Computed values

At the r²SCAN level, AlPO4 in I-4 shows a misfit strain for the best symmetry-preserving match to Si(001) of 9.0 %, a minimum matching area on Si(001) within 2% lattice mismatch of 193 Å², an ε_misfit for the best simple lattice match to Si(001) without symmetry breaking of 9.0 % and an epitaxial strain on Si(001) (best simple match) of 7.1 %.